According to r²SCAN+U, Mn2Fe(PO4)3 (C2/c) (at 300 K) has a frequency ω at which the normalized cumulative κ$_{L}$ reaches 90% of 351 1/cm.
At the DFT-r2SCAN level, trigonal TiAl$_{2}$Sr$_{3}$O$_{9}$ (P-3m1) shows a density of states at the Fermi energy of 0.38 per eV per atom.